{"compound": "hexagonal Mg3Rh2PdSn3", "space_group": "P-62m", "method": "DFT (r2SCAN)", "unscreened intraband plasma energy [eV]": 3.87, "minimum unscreened plasma energy over polarizations [eV]": 3.29, "position of the lowest plasmon resonance [eV]": 15.58, "plasmonic FOM (−Re ε/Im ε) at 633 nm": 0.24, "total solar absorptance of an opaque surface [%]": 44, "luminous transmittance T_lum for a 10 nm thin film [%]": 34}
{"compound": "SrMg6In6", "space_group": "Immm", "method": "DFT (r2SCAN)", "unscreened intraband plasma energy [eV]": 4.79, "minimum unscreened plasma energy over polarizations [eV]": 4.08, "position of the lowest plasmon resonance [eV]": 11.18, "plasmonic FOM (−Re ε/Im ε) at 633 nm": 0.71, "total solar absorptance of an opaque surface [%]": 24, "luminous transmittance T_lum for a 10 nm thin film [%]": 14}